1. BiPbCsCl<sub>6</sub> (space group P312): r2SCAN+rVV10 energy above the convex hull 67 meV atom⁻¹, cohesive energy (E<sub>coh</sub>) 3.13 eV per atom, density 3.76 g/cc, ΔH<sub>f</sub> (incl. SOC) -1.454 eV per atom
2. AmBeRbF<sub>6</sub> (space group P2<sub>1</sub>/m): r2SCAN energy above the convex hull 0.0 meV atom⁻¹, cohesive energy (E<sub>coh</sub>) 5.01 eV per atom, density 5.65 g/cc, ΔH<sub>f</sub> (incl. SOC) -3.682 eV per atom
3. C<sub>22</sub>H<sub>16</sub>CoN<sub>14</sub>S<sub>2</sub> (space group P-1): r2SCAN+rVV10 energy above the convex hull 266 meV atom⁻¹, cohesive energy (E<sub>coh</sub>) 5.11 eV per atom, density 1.75 g/cc
4. UMn<sub>2</sub>Na<sub>3</sub>Se<sub>6</sub> (space group C2/m): r2SCAN energy above the convex hull 0.0 meV atom⁻¹, cohesive energy (E<sub>coh</sub>) 3.82 eV per atom, density 5.26 g/cc, ΔH<sub>f</sub> (incl. SOC) -1.298 eV per atom
5. MnCrI4 (space group C2/m): r2SCAN+U+rVV10 energy above the convex hull 16 meV atom⁻¹, density 5.09 g/cc, ΔH<sub>f</sub> (incl. SOC) -0.675 eV per atom
6. Sr<sub>6</sub>Ba<sub>7</sub> (space group Cm): r2SCAN energy above the convex hull 92 meV atom⁻¹, cohesive energy (E<sub>coh</sub>) 1.85 eV per atom, density 2.99 g/cc
7. Nb<sub>2</sub>AcRbO<sub>7</sub> (space group P4/mmm): r2SCAN energy above the convex hull 3 meV atom⁻¹, cohesive energy (E<sub>coh</sub>) 6.47 eV per atom, density 5.89 g/cc, ΔH<sub>f</sub> (incl. SOC) -3.102 eV per atom
8. PuTlRbCl<sub>6</sub> (space group Cc): r2SCAN+U energy above the convex hull 2 meV atom⁻¹, density 4.46 g/cc
9. Zn2CoWO6 (space group R3): r2SCAN+U energy above the convex hull 57 meV atom⁻¹, density 7.26 g/cc
10. C6PF15 (space group R-3): r2SCAN+rVV10 energy above the convex hull 361 meV atom⁻¹, cohesive energy (E<sub>coh</sub>) 4.44 eV per atom, density 2.44 g/cc
11. RbScSe<sub>2</sub>O<sub>6</sub> (space group P6<sub>3</sub>mc): r2SCAN energy above the convex hull 0.0 meV atom⁻¹, cohesive energy (E<sub>coh</sub>) 4.58 eV per atom, density 3.80 g/cc
12. MnSrB<sub>2</sub>O<sub>5</sub> (space group Pbca): r2SCAN+U energy above the convex hull 0.0 meV atom⁻¹, density 3.94 g/cc
13. Ce<sub>2</sub>CN<sub>4</sub> (space group P-3m1): r2SCAN energy above the convex hull 0.0 meV atom⁻¹, cohesive energy (E<sub>coh</sub>) 6.20 eV per atom, density 5.47 g/cc
14. B2 KCl (space group Pm-3m): r2SCAN+rVV10 energy above the convex hull 30 meV atom⁻¹, cohesive energy (E<sub>coh</sub>) 3.38 eV per atom, density 2.38 g/cc; vs expt.: KCl (Fm-3m): cohesive energy = 154.6 kcal/mol; KCl (cubic, Fm-3m): density = 1.98 g/cm³ (298 K)
15. UCsS<sub>3</sub> (space group Pm-3m): r2SCAN+rVV10 energy above the convex hull 0.0 meV atom⁻¹, cohesive energy (E<sub>coh</sub>) 4.87 eV per atom, density 5.45 g/cc
16. InPaGe2O8 (space group I-4m2): r2SCAN energy above the convex hull 47 meV atom⁻¹, cohesive energy (E<sub>coh</sub>) 5.65 eV per atom, density 6.73 g/cc, ΔH<sub>f</sub> (incl. SOC) -2.382 eV per atom
17. K3CrPu2Se6 (space group C2/m): r2SCAN+rVV10 energy above the convex hull 49 meV atom⁻¹, cohesive energy (E<sub>coh</sub>) 4.06 eV per atom, density 5.62 g/cc
18. SrSe<sub>3</sub> (space group Aea2): r2SCAN+rVV10 energy above the convex hull 53 meV atom⁻¹, cohesive energy (E<sub>coh</sub>) 3.65 eV per atom, density 4.76 g/cc
19. Ba2N2Se (space group C2/c): r2SCAN+rVV10 energy above the convex hull 45 meV atom⁻¹, cohesive energy (E<sub>coh</sub>) 4.72 eV per atom, density 4.98 g/cc
20. Ag3NbO4 (space group C2/c): r2SCAN energy above the convex hull 54 meV atom⁻¹, cohesive energy (E<sub>coh</sub>) 4.61 eV per atom, density 6.47 g/cc
21. CrCdCs<sub>2</sub>S<sub>4</sub> (space group Fddd): r2SCAN+rVV10 energy above the convex hull 77 meV atom⁻¹, cohesive energy (E<sub>coh</sub>) 3.44 eV per atom, density 3.74 g/cc
22. PuRb<sub>6</sub>O<sub>6</sub> (space group R-3): r2SCAN+U energy above the convex hull 0.0 meV atom⁻¹, density 5.06 g/cc
23. BaZnTe2O7 (space group Ama2): r2SCAN energy above the convex hull 0.0 meV atom⁻¹, cohesive energy (E<sub>coh</sub>) 4.24 eV per atom, density 6.03 g/cc, ΔH<sub>f</sub> (incl. SOC) -1.687 eV per atom
24. PbHSe (space group P2<sub>1</sub>/c): r2SCAN+rVV10 energy above the convex hull 85 meV atom⁻¹, cohesive energy (E<sub>coh</sub>) 3.08 eV per atom, density 5.87 g/cc, ΔH<sub>f</sub> (incl. SOC) -0.299 eV per atom